Calculations on 2H-YCuO<sub>2</sub> (P6<sub>3</sub>/mmc) with r²SCAN yield a band gap's slope at 300 K of -0.62 meV/K, a band gap's zero point shift of -299 meV, a band gap's shift at 300 K of -420 meV, a band gap's change from 0 to 300 K of -121 meV and a mean electronic permittivity of 4.60.
Calculations on ZrSe<sub>3</sub> (P2<sub>1</sub>/m) with r²SCAN yield a band gap's slope at 300 K (by vibrations at a fixed lattice) of -0.28 meV/K, a band gap's zero point shift (by vibrations at a fixed lattice) of -72 meV and a band gap's shift at 300 K (by vibrations at a fixed lattice) of -120 meV.
With r²SCAN, we obtain for zinc-blende AlP (F-43m) a band gap's slope at 300 K (by vibrations at a fixed lattice) of -0.35 meV/K, a band gap's zero point shift (by vibrations at a fixed lattice) of -102 meV and a band gap's shift at 300 K (by vibrations at a fixed lattice) of -167 meV.